Simulation summary

With SevenNet-l3i5 (machine-learned potential), we obtain for AgAuCu₂Sn₄ [P3m1, trigonal] a volume of the unit cell of 172.6 Å³, a number of formula units Z of 1 and a volume per atom of 21.57 Å³.
Calculations on AgCu3 [Pmmm] with DFT-r2SCAN yield a cell volume V of 51.85 Å³, a number of atoms in the cell of 4 and a volume per atom of 12.96 Å³.
With DFT-HSE06, we obtain for Al₅Co₄Ta [P4/mmm, tetragonal] a cell volume (10 atoms) of 121.7 Å³.
With DFT-PBEsol, we obtain for TiTaSi2 [P-6m2] a volume of the conventional unit cell of 60.49 Å³ and a number of atoms in the cell of 4.